| crystal | space group | system | method | result | experiment |
|---|---|---|---|---|---|
| tetragonal CaMnSi | P4/nmm | transition: Néel | r2SCAN fit to orders | Curie-Weiss temperature by the fit to orders -1317 K | - |
| orthorhombic Cr$_4$Sb$_3$AsO$_{16}$ | Fmmm | transition: Néel | r2SCAN+U fit to orders | Curie-Weiss temperature by the fit to orders -35 K | - |
| monoclinic CsFeSnS$_4$ | Cm | transition: Néel | r2SCAN+rVV10 fit to orders | Curie-Weiss temperature by the fit to orders -1468 K; magnon bandwidth by the fit to orders 122 meV; magnon speed by the fit to orders 66.1 km/s | - |
| tetragonal RbKFe$_2$F$_6$ | I422 | transition: Néel | r2SCAN+U fit to orders | Curie-Weiss temperature by the fit to orders -141 K; magnon bandwidth by the fit to orders 17 meV; magnon speed by the fit to orders 6.4 km/s | - |
| NiFe2TiO6 | R3 | transition: Curie | r2SCAN+U fit to orders | Curie-Weiss temperature by the fit to orders -152 K; magnon bandwidth by the fit to orders 97 meV | - |
| LiMnAs | F-43m | transition: Néel | r2SCAN fit to orders | Curie-Weiss temperature by the fit to orders -1112 K; magnon bandwidth by the fit to orders 56 meV | - |
| orthorhombic CsCoO$_2$ | Cmce | transition: Néel | r2SCAN+U fit to orders | Curie-Weiss temperature by the fit to orders -837 K; magnon bandwidth by the fit to orders 154 meV; magnon speed by the fit to orders 55.4 km/s | - |
| triclinic Mn$_3$TaO$_6$ | P1 | transition: Curie | r2SCAN+U fit to orders | Curie-Weiss temperature by the fit to orders -131 K | - |
| orthorhombic MnFe$_2$O$_4$ | Ima2 | transition: Néel | r2SCAN+U fit to orders | Curie-Weiss temperature by the fit to orders -1176 K | MnFe2O4 (spinel, Fd-3m): Curie-Weiss temperature 580 K (polycrystal, magnetic susceptibility) |
| cubic MnI$_2$ | Fd$\bar{3}$m | transition: Curie | r2SCAN+U fit to orders | Curie-Weiss temperature by the fit to orders 8 K | MnI2 (P-3m1): Curie-Weiss temperature -4 K (fit 35-200 K) |
| CsMn2SbS | I4mm | transition: Néel | r2SCAN+rVV10 fit to orders | Curie-Weiss temperature by the fit to orders -1928 K | - |
| CoMn2F6 | C2/m | transition: Curie | r2SCAN+U fit to orders | Curie-Weiss temperature by the fit to orders -62 K | - |
| La2NiMnO6 | P21/c | transition: Curie | r2SCAN+U fit to orders | Curie-Weiss temperature by the fit to orders 334 K; magnon bandwidth by the fit to orders 173 meV | LaMn0.5Ni0.5O3 (alloy, orthorhombic, Pnma): Curie-Weiss temperature 300 K |
| triclinic RbVMoCl$_6$ | P1 | transition: Néel | r2SCAN+U+rVV10 fit to orders | Curie-Weiss temperature by the fit to orders -747 K | - |
| LaTiOsO6 | P42/m | transition: Néel | r2SCAN fit to orders | Curie-Weiss temperature by the fit to orders -1005 K; magnon bandwidth by the fit to orders 137 meV; magnon speed by the fit to orders 80.6 km/s | - |
| tetragonal Cs$_2$MnCl$_5$ | P4/mmm | transition: Néel | r2SCAN+U+rVV10 fit to orders | Curie-Weiss temperature by the fit to orders -182 K; magnon bandwidth by the fit to orders 23 meV; magnon speed by the fit to orders 17.9 km/s | - |
| tetragonal LiCoMnF$_6$ | P4$_2$nm | transition: Néel | r2SCAN+U fit to orders | Curie-Weiss temperature by the fit to orders -49 K; magnon bandwidth by the fit to orders 17 meV; magnon speed by the fit to orders 3.6 km/s | - |
| orthorhombic Ca$_2$MnAs$_2$ | Ibam | transition: Néel | r2SCAN fit to orders | Curie-Weiss temperature by the fit to orders -1186 K | - |
| tetragonal Rb$_2$NaCrF$_5$ | P4/mmm | transition: Néel | r2SCAN+U fit to orders | Curie-Weiss temperature by the fit to orders -131 K | - |
| monoclinic TlMnO$_3$ | C2/m | transition: Néel | r2SCAN+U fit to orders | Curie-Weiss temperature by the fit to orders -14 K | - |
| alpha-quartz-type FePO4 | P3121 | transition: Néel | r2SCAN+U fit to orders | Curie-Weiss temperature by the fit to orders -79 K | Curie-Weiss temperature -60 K (trigonal) |
| orthorhombic BaCuFeS$_3$ | C222$_1$ | transition: Néel | r2SCAN fit to orders | Curie-Weiss temperature by the fit to orders -1056 K; magnon bandwidth by the fit to orders 111 meV; magnon speed by the fit to orders 44.3 km/s | - |
| CrVCl4 | C2/c | transition: Néel | r2SCAN+U+rVV10 fit to orders | Curie-Weiss temperature by the fit to orders -187 K; magnon bandwidth by the fit to orders 89 meV; magnon speed by the fit to orders 6.5 km/s | - |